Computed values

formula, symmetry, system, functional, result
Ga7P5Sb2, R3m, -, HISS, theoretical Eg^dir 0.900 eV; hole conductivity effective mass (directional harmonic mean) 0.205 m_0
Ni5O8, C2/m, -, r2SCAN+U, bulk modulus K 118 GPa
ordered AlP0.6As0.4, -, "(010) slab, about 8 Å thick ({110} on the underlying cubic axes), with N for the outermost As", PBEsol, average nearest-neighbor distance 2.190 Å; distance between the outermost atomic planes 6.151 Å; first-neighbor distance from a substitutional site to the film's host atoms 1.858 Å
Sc4Ir7Ge6, Im-3m, "Si substituting for Ge, 1 in 12", HISS, D(E) averaged from about 0.4 eV below to about 0.4 eV above EF 0.296 states/eV per atom